Simulation summary

When SrMg3Ag2 in P6/mmm, No. 191 is calculated with r²SCAN, the free-carrier plasma energy without interband screening is 5.08 eV, the minimum principal-axis bare plasma energy ħω_p,min is 4.31 eV, the lowest bulk plasmon energy is 8.85 eV, the Q_LSP (−ε′/ε″) at 633 nm is 1.6, the α_s (opaque sample) is 19 % and the luminous transmittance of a 10 nm thick film is 39 %.
We ran r²SCAN on MgPd4Ga3 in R3 and found that its free-carrier plasma energy without interband screening is 5.41 eV, its minimum principal-axis bare plasma energy ħω_p,min is 5.16 eV, its lowest bulk plasmon energy is 13.22 eV, its Q_LSP (−ε′/ε″) at 633 nm is 0.11, its α_s (opaque sample) is 38 % and its luminous transmittance of a 10 nm thick film is 27 %.
We ran r²SCAN on Sr2CaPt4Ga3 in P-4m2, No. 115 and found that its free-carrier plasma energy without interband screening is 3.92 eV, its minimum principal-axis bare plasma energy ħω_p,min is 3.48 eV, its lowest bulk plasmon energy is 12.40 eV, its Q_LSP (−ε′/ε″) at 633 nm is 0.51, its α_s (opaque sample) is 41 % and its luminous transmittance of a 10 nm thick film is 41 %.
When Sr2Pd4P3 in I-4m2, No. 119 is calculated with r²SCAN, the free-carrier plasma energy without interband screening is 3.33 eV, the minimum principal-axis bare plasma energy ħω_p,min is 1.96 eV, the lowest bulk plasmon energy is 14.20 eV, the Q_LSP (−ε′/ε″) at 633 nm is 0.12, the α_s (opaque sample) is 50 % and the luminous transmittance of a 10 nm thick film is 39 %.